| Compound | Symmetry | Case | Functional | Result |
|---|---|---|---|---|
| monoclinic MnN2H4F2 | No. 12 | - | r2SCAN+rVV10 shifted to the HSE06 gap | refractive index n (λ → ∞) 1.96; ε∞ 3.86; real part of the complex refractive index at 589 nm 2.07; static electronic birefringence 0.345; birefringence at 589 nm 0.515; constringence 9.2 |
| orthorhombic ScAgGeS3 | No. 63 | - | r2SCAN meta-GGA | ∂Eg/∂p -56.3 meV/GPa; computed change in band gap per unit volumetric strain 2.33 eV; computed derivative of the smallest direct gap with respect to ln V 0.40 eV; bulk modulus B 41.4 GPa |
| CuIn0.1Al0.9Te2 | No. 122 | random alloy | HSE06 hybrid DFT | Ec(k) − E_VBM at zone-boundary k = (0.5, 0.5, 0) 2.24 eV; separation between the VBM and the conduction-band edge close to wave vector (0.06, 0, 1) 2.38 eV |
| tetragonal AgGeTeSe | No. 99 | - | r2SCAN+rVV10 | heat of formation -0.1 eV atom⁻¹ |
| monoclinic K5RbBr6 | No. 12 | - | r2SCAN+rVV10 shifted to the HSE06 gap | absorption threshold for vertical transitions at α = 1 μm⁻¹ 5.65 eV; computed absorption onset energy minus bandgap 0.01 eV; absorption threshold for vertical transitions at α = 10 μm⁻¹ 6.40 eV; direct optical absorption coefficient α at λ = 589 nm 0.00 per μm; ideal solar cell efficiency for a 0.5 μm thick absorber with direct absorption only 0.0 % |
| cubic U3CdRb4O12 | No. 229 | - | r2SCAN meta-GGA | computed band gap in the presence of spin-orbit coupling 1.81 eV |
| rhombohedral U3Tl3LiS8 | No. 166 | - | r2SCAN+rVV10 shifted to the HSE06 gap | refractive index n (λ → ∞) 2.58; ε∞ 6.66; real part of the complex refractive index at 589 nm 3.07; static electronic birefringence 0.293; birefringence at 589 nm 0.819; absorption threshold for vertical transitions at α = 1 μm⁻¹ 2.29 eV |
| tetragonal UTl4Te5 | No. 87 | - | r2SCAN+rVV10 | plasma frequency ωp 3.84 eV; root-mean-square Fermi velocity 6.63 ×10⁵ m/s; ρ0 × λ 24.0 ×10⁻¹⁶ Ω m²; plasma frequency along the direction where it is lowest 0.85 eV; plasma frequency along the direction where it is highest 6.54 eV; product of resistivity and electron mean free path along the most favourable axis 8.37 ×10⁻¹⁶ Ω m² |